Simulation summary

LaZr2F11 [Ibam, orthorhombic], hole-type charge carriers by r²SCAN+SOC (remark: The holes are so heavy that they may hop rather than move in bands, which the calculation assumes) → S (300 K, doping 1e+18 cm⁻³) 734 μV/K, S (300 K, doping 1e+19 cm⁻³) 536 μV/K, S (300 K, doping 1e+20 cm⁻³) 339 μV/K, S (300 K, doping 1e+21 cm⁻³) 150 μV/K
PuPtH6 [R-3m] by r2SCAN → average QTAIM atomic volume of Pu 21.0 Å^3, average QTAIM atomic volume of Pt 18.9 Å^3, average QTAIM atomic volume of H 5.9 Å^3
Ce2Pt4BeSi3 [P-4m2, tetragonal] by r2SCAN → V_zz at the Be nucleus -0.02 ×10²¹ V/m²
Sn2TeS3 [C2/m, monoclinic], N_S, 4i site at (0.03, 0, 0.83) by HSE06 → (+/-) level relative to the valence band maximum 0.81 eV, (+/-) level's depth below the conduction band minimum 0.25 eV
SrCr2O4 [P21/m, monoclinic] by r²SCAN+U → hull distance 12 meV per atom, crystallographic density D_x 5.03 g/cm^3
In4SiS4 [Cc, monoclinic] by r²SCAN+rVV10 shifted to the HSE06 gap → refractive index along the b axis at 589 nm 3.13, index of refraction at 589 nm for light polarized 8° from the c-axis 3.74, RI at 589 nm (almost normal to the bc plane) 3.88
CoRhNi4Zn2C2 [I4/mmm, tetragonal] by PBEsol → B_0 230 GPa
Ga4NAs3 [Pmm2, orthorhombic] by r²SCAN+SOC → calculated bandgap energy 0.00 eV
Cu3Ga5P2Se6 [I-43m], (100) surface by r²SCAN+rVV10 → specific surface energy 0.84 J m⁻²
ZrIrPtNi [Pmmm, orthorhombic] by MACE-MPA-0 (machine-learned potential) (remark: without LO-TO splitting) → highest-frequency Γ mode without LO–TO splitting 207 1/cm
BaIn2O4 [P21/m] by r²SCAN shifted to the HSE06 gap → photon energy hν at the 1 per micron onset of direct absorption 4.31 eV, calculated absorption onset relative to the band gap 0.61 eV, photon energy hν at the 10 per micron onset of direct absorption 4.69 eV, 589 nm absorption coefficient due to k-conserving transitions 0.00 per μm, ideal solar cell efficiency for a 0.5 μm thick absorber with direct absorption only 0.0 %
InP/MgSe0.8125Te0.1875 interface on a (110) InP substrate by HSE06+SOC (remark: this method failed a lab check: barrier for electrons) → electron barrier from InP into MgSe0.8125Te0.1875 0.822 eV